Crystal & Symmetry & Case & Method & Theoretical bandgap [eV] \\
\hline
Ag3Pt5 & Amm2 & (001) in-plane biaxial strain of -1% & r2SCAN & 0.00 \\
Cl8Cr3Na2 & C2/m & - & r²SCAN+U+rVV10 & 1.57 \\
BeHgS3Zn & Imm2 & (100) in-plane biaxial strain of -0.75% & r²SCAN+D4 & 1.74 \\
BaCdIn3 & I-4m2 & [100] axis strained uniaxially by +1% & HSE06 & 0.00 \\